DFT results

Cu3InTe4 (space group P-4m2) / r2SCAN+rVV10 / energy above the ground-state hull 36 meV per atom / cohesive energy per atom 3.30 eV atom⁻¹ / DOS at EF 0.44 per eV per atom / unrenormalized Sommerfeld coefficient γ0 8.32 mJ/(mol K²) / crystallographic density Dx 6.26 g/cc / formation energy with SOC -0.162 eV atom⁻¹
amorphous Co45B27Y18Fe10 / r2SCAN meta-GGA (remark: a learned potential made the glass) / vibrational entropy S_vib at 300 K 3.12 k_B per atom / zero-point vibrational energy 49.7 meV per atom